Simulation summary

Calculations on ZrRhAs (F-43m) with r2SCAN (remark: signs depend on the cell's orientation) yield a piezoelectric coefficient e14 of 0.10 C m⁻².
With r²SCAN+rVV10 and r²SCAN, we obtain for Cd2ZnSe2S (Cmc21) (remark: signs depend on the cell's orientation) a piezoelectric coefficient e15 of 0.15 C m⁻², a piezoelectric coefficient e24 of 0.15 C m⁻², a piezoelectric coefficient e31 of 0.18 C m⁻², a piezoelectric coefficient e32 of 0.19 C m⁻² and a piezoelectric coefficient e33 of -0.40 C m⁻².
Calculations on BiAsN (Cm) with r²SCAN+rVV10 and r²SCAN (remark: signs depend on the cell's orientation) yield a piezoelectric coefficient e31 of 0.01 C m⁻², a piezoelectric coefficient e32 of -0.01 C m⁻², a piezoelectric coefficient e33 of 0.04 C m⁻² and a piezoelectric coefficient e35 of -0.04 C m⁻².
With r²SCAN+U and HSE06, we obtain for MnIn2GaO6 (P1) (remark: signs depend on the cell's orientation) a piezoelectric coefficient e21 of -0.02 C m⁻², a piezoelectric coefficient e22 of -0.22 C m⁻², a piezoelectric coefficient e23 of -0.17 C m⁻², a piezoelectric coefficient e24 of -0.25 C m⁻², a piezoelectric coefficient e25 of -0.01 C m⁻² and a piezoelectric coefficient e26 of 0.18 C m⁻².
Calculations on NaAlO2 (Pna2_1) with r2SCAN (remark: signs depend on the cell's orientation) yield a piezoelectric coefficient e15 of -0.31 C m⁻², a piezoelectric coefficient e24 of -0.34 C m⁻², a piezoelectric coefficient e31 of -0.33 C m⁻², a piezoelectric coefficient e32 of -0.52 C m⁻² and a piezoelectric coefficient e33 of 0.85 C m⁻².
With r²SCAN and PBEsol+U, we obtain for orthorhombic Cu2MnGeS4 (remark: signs depend on the cell's orientation) a piezoelectric coefficient e15 of -0.04 C m⁻², a piezoelectric coefficient e24 of -0.07 C m⁻², a piezoelectric coefficient e31 of -0.14 C m⁻², a piezoelectric coefficient e32 of -0.13 C m⁻² and a piezoelectric coefficient e33 of 0.23 C m⁻².
With r2SCAN, we obtain for Zn4V2O9 (P21) (remark: signs depend on the cell's orientation) a piezoelectric coefficient e34 of 0.19 C m⁻² and a piezoelectric coefficient e36 of -0.24 C m⁻².
With r2SCAN, we obtain for melilite-type Y2Be2SiO7 (remark: signs depend on the cell's orientation) a piezoelectric coefficient e14 of 0.49 C m⁻² and a piezoelectric coefficient e36 of 0.37 C m⁻².
With r2SCAN, we obtain for LaAlWO6 (P312) (remark: signs depend on the cell's orientation) a piezoelectric coefficient e14 of -0.88 C m⁻² and a piezoelectric coefficient e22 of 0.07 C m⁻².
With r²SCAN+rVV10 and r²SCAN, we obtain for Sr2MgSb2 (Cmc21) (remark: signs depend on the cell's orientation) a piezoelectric coefficient e15 of -0.01 C m⁻², a piezoelectric coefficient e24 of -0.21 C m⁻², a piezoelectric coefficient e31 of 0.06 C m⁻², a piezoelectric coefficient e32 of -0.40 C m⁻² and a piezoelectric coefficient e33 of 0.56 C m⁻².
Calculations on Mg3Ga2Se6 (R3) with r²SCAN+rVV10 and r²SCAN (remark: signs depend on the cell's orientation) yield a piezoelectric coefficient e11 of -0.08 C m⁻², a piezoelectric coefficient e14 of 0.01 C m⁻², a piezoelectric coefficient e15 of -0.15 C m⁻², a piezoelectric coefficient e22 of 0.00 C m⁻², a piezoelectric coefficient e31 of -0.17 C m⁻² and a piezoelectric coefficient e33 of 0.11 C m⁻².
Calculations on Cu2CdSiTeSe3 (Cm) with r2SCAN (remark: signs depend on the cell's orientation) yield a piezoelectric coefficient e31 of 0.01 C m⁻², a piezoelectric coefficient e32 of -0.06 C m⁻², a piezoelectric coefficient e33 of 0.04 C m⁻² and a piezoelectric coefficient e35 of -0.02 C m⁻².
With r²SCAN+rVV10 and PBEsol+U, we obtain for Zn2MnTe3 (Cc) (remark: signs depend on the cell's orientation) a piezoelectric coefficient e11 of 0.03 C m⁻², a piezoelectric coefficient e12 of -0.02 C m⁻², a piezoelectric coefficient e13 of 0.00 C m⁻², a piezoelectric coefficient e15 of 0.02 C m⁻², a piezoelectric coefficient e24 of 0.03 C m⁻² and a piezoelectric coefficient e26 of -0.03 C m⁻².
With r2SCAN, we obtain for CaLaGa3OS6 (P21) (remark: signs depend on the cell's orientation) a piezoelectric coefficient e14 of 0.07 C m⁻², a piezoelectric coefficient e16 of -0.04 C m⁻², a piezoelectric coefficient e21 of -0.15 C m⁻², a piezoelectric coefficient e22 of -0.08 C m⁻², a piezoelectric coefficient e23 of -0.10 C m⁻² and a piezoelectric coefficient e25 of 0.14 C m⁻².
Calculations on SrLaPSe (R3m) with r²SCAN+rVV10 and r²SCAN (remark: signs depend on the cell's orientation) yield a piezoelectric coefficient e15 of -0.21 C m⁻², a piezoelectric coefficient e22 of 0.13 C m⁻², a piezoelectric coefficient e31 of -0.04 C m⁻² and a piezoelectric coefficient e33 of 0.04 C m⁻².
With r²SCAN+U and HSE06, we obtain for Nd3FeO6 (Cmc2_1) (remark: signs depend on the cell's orientation) a piezoelectric coefficient e15 of 0.26 C m⁻², a piezoelectric coefficient e24 of 0.09 C m⁻², a piezoelectric coefficient e31 of -0.04 C m⁻², a piezoelectric coefficient e32 of -0.19 C m⁻² and a piezoelectric coefficient e33 of 0.14 C m⁻².
Calculations on LaNiTeO6 (C2) with r²SCAN+U and HSE06 (remark: signs depend on the cell's orientation) yield a piezoelectric coefficient e14 of -0.19 C m⁻², a piezoelectric coefficient e16 of -0.62 C m⁻², a piezoelectric coefficient e21 of -0.32 C m⁻², a piezoelectric coefficient e22 of 0.61 C m⁻², a piezoelectric coefficient e23 of 0.34 C m⁻² and a piezoelectric coefficient e25 of 0.33 C m⁻².
With r²SCAN+U+rVV10 and HSE06, we obtain for Fe(CO3)(O2) (P1) (remark: signs depend on the cell's orientation) a piezoelectric coefficient e21 of 0.44 C m⁻², a piezoelectric coefficient e22 of 0.87 C m⁻², a piezoelectric coefficient e23 of -0.22 C m⁻², a piezoelectric coefficient e24 of 0.02 C m⁻², a piezoelectric coefficient e25 of 0.05 C m⁻² and a piezoelectric coefficient e26 of -0.05 C m⁻².